DFT results

## holmium manganite (space group P63cm, hexagonal)
r²SCAN+D3 results
remark: 4f moments left out
total magnetic moment per formula unit: 1.33 μB